Simulation summary

| crystal | symmetry | system | method | result |
|---|---|---|---|---|
| marcasite-type FeP2 | No. 58 | (010) surface plane, terminated by P over Fe | r²SCAN | outer atoms move out from slab middle (P) 0.06 Å |
| CaRu2As2 | No. 139 | (101) surface plane, terminated by half a plane of Ca over Ru | r²SCAN | outer atoms move out from slab middle (Ca) -0.30 Å |
| Ni5Pt2 | C2/m | (001) surface, ending in half a plane of Ni over Pt | r²SCAN | outer atoms move out from slab middle (Ni) -0.29 Å |
| SrIrP | No. 198 | (100) surface plane, terminated by P over Sr | r²SCAN | outer atoms move out from slab middle (P) -0.08 Å |
| BiInS3 | No. 11 | (101) surface plane, terminated by S over S and In | r2SCAN+rVV10 | outer atoms move out from slab middle (S) -0.04 Å |
| Fe2Al | No. 164 | (10-10) surface plane, terminated by half a plane of Al over Fe | r²SCAN | outer atoms move out from slab middle (Al) -0.08 Å |
| FeCr2Te4 | C2/m | (100) surface, ending in half a plane of Cr over 2 Te | r²SCAN | outer atoms move out from slab middle (Cr) -2.81 Å |
| NiNb3Se6 | No. 182 | (10-10) surface plane, terminated by half a plane of Nb2Se4 over NiNb2Se4 | r²SCAN | outer atoms move out from slab middle (Nb) -1.57 Å |
| Au4Ga3 | No. 139 | (110) surface plane, terminated by Au4Ga3 over Au4Ga3 | r²SCAN | outer atoms move out from slab middle (Au) 0.03 Å |
| Ga3AlP4 | No. 121 | (001) surface plane, terminated by half a plane of Ga over 2 P | r²SCAN | outer atoms move out from slab middle (Ga) -1.09 Å |
| Mn3CrO6 | No. 148 | (01-12) surface plane, terminated by O over O and Mn | r2SCAN+U | outer atoms move out from slab middle (O) -0.12 Å |
| wurtz-stannite Cu2HgSiSe4 | - | (230) surface plane, terminated by half a plane of Cu4Hg2Si2Se6 over Se | r²SCAN | outer atoms move out from slab middle (Hg) -0.60 Å; outer atoms move out from slab middle (Si) -0.93 Å; outer atoms move out from slab middle (Cu) -0.74 Å |
| low-temperature monoclinic BaBiO3 | P21/c | (10-1) surface, ending in half a plane of O over O | r²SCAN | outer atoms move out from slab middle (O) -0.56 Å |
| Ba3ScBi3 | No. 14 | (001) surface plane, terminated by Ba over Bi | r2SCAN+rVV10 | outer atoms move out from slab middle (Ba) -0.12 Å |
| TiP2S6 | Fdd2 | (100) surface, ending in half a plane of S over S, P, half a plane of S and Ti | r²SCAN | outer atoms move out from slab middle (S) 0.34 Å |
| Mn3WO6 | R-3 | (01-12) surface, ending in MnO2 over Mn | r2SCAN+U | outer atoms move out from slab middle (O) -0.08 Å; outer atoms move out from slab middle (Mn) -0.37 Å |
| Gd(SO4)(OH) | P21/c | (001) surface, ending in O over H, 2 O and S | r²SCAN | outer atoms move out from slab middle (O) -0.05 Å |
| ThP7 | P212121 | (001) surface, ending in P over P and P | r²SCAN | outer atoms move out from slab middle (P) 0.28 Å |
| AgMnS2 | C2/m | (001) surface, ending in half a plane of Ag over S | r²SCAN | outer atoms move out from slab middle (Ag) 0.06 Å |
| Ba5Sb3 | No. 193 | (10-11) surface plane, terminated by half a plane of Ba over Sb, Ba, BaSb, Ba, Sb, 2 Ba and Sb | r2SCAN+rVV10 | outer atoms move out from slab middle (Ba) -0.50 Å |
| AlPS4 | No. 112 | (001) surface plane, terminated by 2 S over AlP | r2SCAN+rVV10 | outer atoms move out from slab middle (S) 0.04 Å |
| Ca4GaNbO8 | No. 14 | (10-2) surface plane, terminated by Ca over O | r²SCAN | outer atoms move out from slab middle (Ca) -0.26 Å |
| Cu2GaCrO4 | No. 164 | (10-10) surface plane, terminated by CuO2 over GaCr | r2SCAN+U | outer atoms move out from slab middle (O) -0.05 Å; outer atoms move out from slab middle (Cu) -0.11 Å |
| In2HfF6 | No. 164 | (0001) surface plane, terminated by In over 3 F | r2SCAN+rVV10 | outer atoms move out from slab middle (In) 0.00 Å |